Computed values

r2SCAN + SOC gives CAs2O5 in P1, no. 1 a valence-band spin splitting of 4 meV and a magnitude of the conduction-band spin splitting of 36 meV. r2SCAN + SOC predicts that holes in K2ZnGe2O6 in C2221 has a peak thermoelectric power factor per relaxation time at 300 K of 5.2 ×10¹⁰ W/(m K² s), a peak thermoelectric power factor per relaxation time at 600 K of 6.6 ×10¹⁰ W/(m K² s) and a peak thermoelectric power factor per relaxation time at 900 K of 7.0 ×10¹⁰ W/(m K² s). r2SCAN+rVV10 predicts that CsScS2 in R-3m, no. 166 has a modulus of rigidity of 33.0 GPa, a Young's modulus (Y) of 81.9 GPa, a Poisson's ratio ν of 0.24, a volumetric mass density of 3.94 g/cc, a bulk modulus of 52.9 GPa and an elastic anisotropy (universal index) of 0.58. r2SCAN + SOC predicts that Cs3Mn2Br7 in I4/mmm has a magneto-crystalline anisotropy energy density K_MCA of -0.012 MJ/m³ and a magnetocrystalline anisotropy (MCA) of -0.015 meV per magnetic atom.